DFT results

Compound & Symmetry & Method & Remark & K/G & Longitudinal speed of sound [km s⁻¹] & Transverse elastic wave velocity v_t [km s⁻¹] & v_m [km s⁻¹] & Debye temperature (Θ_D) [K] & Minimal lattice thermal conductivity (k_min) [W m⁻¹ K⁻¹] \\
\hline
orthorhombic BaLu2S4 & Pnma & r²SCAN & - & 1.76 & 4.50 & 2.56 & 2.85 & 292 & 0.63 \\
orthorhombic VNiP2 & Pnma & r²SCAN & metallic, and in good metals electrons carry most of the heat & 1.63 & 7.60 & 4.41 & 4.90 & 633 & 1.7 \\